hexagonal Fe3CrSc2 (P63/mmc, hexagonal)
functional: DFT-r2SCAN
interband ε2 (0.5 eV): 52
interband ε2 (0.75 eV): 47
interband ε2 (1 eV): 46
interband ε2 (1.25 eV): 32
interband ε2 (1.5 eV): 25
interband ε2 (2 eV): 22

TaRhSi (Pnma)
functional: DFT-r2SCAN
field gradient Vzz (Si): -0.73 ×10²¹ V/m²
field gradient's asymmetry (Si): 0.64

tetragonal GaPtY2 (P4/mmm, tetragonal)
functional: DFT-r2SCAN
unscreened plasma energy of free electrons: 4.35 eV
least unscreened plasma energy over polarisations: 3.65 eV
lowest plasmon: 11.90 eV
plasmonic quality −ε1/ε2 at 633 nm: 0.50
sunlight absorbed by an opaque piece: 39 %
daylight through a 10 nm film: 32 %

rhombohedral WY6O12 (R-3, rhombohedral), uniaxial strain ε = +1.2% along [0001]
functional: DFT-r2SCAN
calculated band gap: 3.51 eV

cristobalite-type BAsO4 (I-4, tetragonal), Vac(O), in the growth regime where the defect forms most readily
functional: r²SCAN with HSE06 band edges
remark: further charges may be stable
formation energy with Fermi level in mid gap: 1.25 eV

m-HfO2, nearest-neighbor Sr(Hf)–C(O) pair
functional: DFT-HSE06
remark: shallow levels aren't counted
lowest stable charge: -4 e

TlHgO(PO4) (C2/c)
functional: DFT-HSE06
calculated least direct gap: 2.48 eV
calculated band gap with spin-orbit coupling: 2.17 eV
calculated least direct gap with spin-orbit coupling: 2.46 eV

Cu2Ga2SeS3 (C2), Cr on Cu's site, in the growth that favours it most
functional: r²SCAN with HSE06 band edges
formation energy with Fermi level in mid gap: 1.36 eV

monoclinic VMn2KCl8 (C2/m, monoclinic)
functional: DFT-HSE06
calculated band gap: 2.70 eV

triclinic CrCo3La4O12 (P-1, triclinic)
functional: r²SCAN+U
mean Bader charge (La): 2.15 e
mean Bader charge (Co): 1.56 e
mean Bader charge (Cr): 1.85 e
mean Bader charge (O): -1.26 e

tetragonal Ta2AcO6 (P4/mmm, tetragonal)
functional: r²SCAN+rVV10
spin polarisation of the current, negative for the minority spin: 0.00 %
root-mean-square Fermi velocity: 6.07 10⁵ m/s
lowest plasma frequency of any direction: 3.43 eV
resistivity times mean free path: 23.1 10⁻¹⁶ Ω m²
resistivity times mean free path, along the best axis: 20.2 10⁻¹⁶ Ω m²
resistivity times mean free path, along the worst axis: 24.9 10⁻¹⁶ Ω m²

rhombohedral HfMnSi2Se6 (R3, rhombohedral), temperature: 300
functional: Boltzmann equation in r²SCAN+rVV10
remark: without scattering by spins
mean lattice thermal conductivity at 300 K by the Boltzmann equation in r2SCAN: 3.02 W/(m K)
lattice thermal conductivity in r2SCAN with dispersion forces at 300 K in the worst direction: 1.16 W/(m K)
ratio of the best direction's lattice thermal conductivity to the worst's at 300 K by the Boltzmann equation in r2SCAN: 3.40

rhombohedral InLiO2 (R-3m, rhombohedral)
functional: DFT-r2SCAN
energy of formation: -1.97 eV per atom

ScZr2Si2 (P4/mbm)
functional: DFT-r2SCAN
field gradient Vzz (Sc): 1.23 ×10²¹ V/m²
field gradient's asymmetry (Sc): 0.00
quadrupole coupling size (Sc): 6.53 MHz
highest NQR line (Sc): 1.40 MHz
field gradient Vzz (Zr): 4.23 ×10²¹ V/m²
field gradient's asymmetry (Zr): 0.19

monolayer MoSi2N4 on HfTe2
functional: r²SCAN+rVV10
unrelaxed work of separation: 0.271 J/m²
spacing: 3.53 Å
work function of the contact: 4.85 eV
change of vacuum level on adding the sheet: -0.135 eV

monoclinic Fe2Mo2O7(SeO3)2·H2O (C2/c, monoclinic)
functional: DFT-HSE06
calculated least direct gap: 3.56 eV

tetragonal Pd4Nb5P4 (I4/m, tetragonal)
functional: DFT-r2SCAN
phonon energy below which half of the resistivity at 77 K lies: 14 meV

triclinic Al2Ga5Zn2 (P-1, triclinic)
functional: DFT-r2SCAN
field gradient Vzz (Zn): 2.95 ×10²¹ V/m²
field gradient's asymmetry (Zn): 0.85
quadrupole coupling size (Zn): 8.69 MHz
highest NQR line (Zn): 2.36 MHz
field gradient Vzz (Al): 0.65 ×10²¹ V/m²
field gradient's asymmetry (Al): 0.82

monoclinic Ag2Y2SeS3 (Cm, monoclinic), at T = 300 K
functional: DFT-r2SCAN
cubic forces at classical thermal displacements percent of harmonic: 23
four phonon percent of heat carrying phonons scattering: 13
tunnelling percent of conductivity: 12

rhombohedral Ga2In3PSb4 (R3m, rhombohedral), Bi(Sb) (site 2 of 4), 1 out of 16
functional: DFT-r2SCAN
density of states within about 0.4 eV of the Fermi level: 0.080 states/eV per atom

tetragonal AlZn2AgTe4 (I-42m, tetragonal)
functional: r²SCAN+rVV10
shear modulus: 21 GPa
Young's modulus: 55 GPa

Zn2MnO3 (Cm), (910) surface
functional: r²SCAN+U
surface energy: 1.12 J/m²

tetragonal Zr3HfO8 (I-42m, tetragonal), valence-band holes
functional: r²SCAN+SOC
Seebeck coefficient at 300 K (doping 1e+18 per cm³): 770 μV/K
Seebeck coefficient at 300 K (doping 1e+19 per cm³): 572 μV/K
Seebeck coefficient at 300 K (doping 1e+20 per cm³): 375 μV/K
Seebeck coefficient at 300 K (doping 1e+21 per cm³): 189 μV/K

hexagonal Sn3Rh6LaSi (P-6m2, hexagonal)
functional: DFT-r2SCAN
states at Fermi level with spin-orbit coupling: 0.47 per eV per atom

trigonal MgSr2BaSi2O8 (P-3m1, trigonal), Vac(O), on the 6i (0.18, 0.82, 0.68) site
functional: DD-RSH-CAM
remark: further charges may be stable
transition level above valence band (+2/0): 4.81 eV
transition level below conduction band (+2/0): 3.75 eV
transition level above valence band (0/-2): 7.71 eV
transition level below conduction band (0/-2): 0.84 eV

trigonal BiTa2Li3O9 (P-3m1, trigonal)
functional: DFT-PBEsol
lowest optical phonon at the zone centre (negative if imaginary): -193.1 cm⁻¹
mean electronic relative permittivity: 5.032
long-wavelength refractive index (mean over directions): 2.243
birefringence (extraordinary less ordinary index): 0.045

orthorhombic Hf2TiWAlN5 (Imm2, orthorhombic), uniaxial strain ε = -1% along [010]
functional: PET-OMat-S (machine-learned potential)
energy relative to the unstrained cell: 1.595 meV/atom
uniaxial stress, positive in tension: -5.035 GPa

CsReF8 (P4/nmm), electrons
functional: HSE06+SOC
remark: The electrons are so heavy that they may hop rather than move in bands, which the calculation assumes
Seebeck coefficient at 600 K (doping 1e+18 per cm³): -811 μV/K
Seebeck coefficient at 600 K (doping 1e+19 per cm³): -612 μV/K
Seebeck coefficient at 600 K (doping 1e+20 per cm³): -413 μV/K
Seebeck coefficient at 600 K (doping 1e+21 per cm³): -208 μV/K

tetragonal AlCd2AgS4 (I-42m, tetragonal)
functional: DFT-r2SCAN
electron Frohlich coupling: 0.634
electron polaron binding: 23 meV
electron polaron mass: 0.23 m_e
mean longitudinal polar phonon: 36 meV

spessartine (Al2Mn3Si3O12)
functional: r²SCAN+U
net moment: 0.00 μB per atom

hexagonal Sn3BaO4 (11-20) surface (P-62c, hexagonal), top layer BaO, then Sn, from the bulk band edges
functional: DFT-r2SCAN
surface ionization energy: 4.00 eV

rhombohedral Ni8Y3La (R3m, rhombohedral)
functional: DFT-r2SCAN
electrons per atom (filled shells, La 5d): 2.8
band centre from the Fermi level (filled shells, La 5d): -2.69 eV
electrons per atom (filled shells, La 4f): 0.3
band centre from the Fermi level (filled shells, La 4f): -1.84 eV
electrons per atom (filled shells, Y 4d): 2.3
band centre from the Fermi level (filled shells, Y 4d): -2.62 eV